Calculated properties

compound, symmetry, theory, result
perovskite InCrO₃, -, r2SCAN+U, cell volume (20 atoms) 210.4 Å³
wurtzite MgS, P6₃mc, DFT-HSE06, cell volume 90.48 Å³; number of atoms in the cell 4
Co2ZrGe2, I4/mmm, MACE-MPA-0 (machine-learned potential), cell volume (10 atoms) 146.6 Å³
tetragonal SrN₂, I4/mmm, DFT-r2SCAN, cell volume (Z = 2) 91.29 Å³; volume per atom 15.21 Å³